Calculated properties

Calculations on ordered Zn0.5Hg0.5S0.5Se0.5 (space group P3m1) with MACE-MPA-0 (machine-learned potential) yield a volume of the conventional unit cell (4 atoms) of 101.4 Å³.
Calculations on Sc2PBi (space group P6_3/mmc) with TM yield a conventional cell volume (Z = 2) of 176.0 Å³.
Calculations on Co3LuB2 (space group P6/mmm) with vdW-DF3-opt2 yield a volume of the unit cell (6 atoms) of 62.76 Å³.
Calculations on Al6PdCuSr2 (space group Amm2) with AM05 yield a cell volume of 403.9 Å³ and a number of atoms in the cell of 20.
With r²SCAN+rVV10, we obtain for Zr2TiI6 (space group R-3m) a conventional cell volume (hexagonal axes, 27 atoms) of 844.6 Å³ and a volume per atom of 31.28 Å³.
Calculations on InAlPAs (space group P3m1) with LDA yield a unit-cell volume of 188.7 Å³, a number of formula units Z of 2 and a volume per atom of 23.59 Å³.
Calculations on CdBaAsF (space group P4/nmm) with r²SCAN+rVV10 yield a unit cell volume of 183.7 Å³ and a number of atoms in the cell of 8.
With HSE06+D3, we obtain for C6H8O4 (space group P1) a volume of the conventional unit cell of 157.1 Å³, a number of atoms in the cell of 18 and a volume per atom of 8.728 Å³.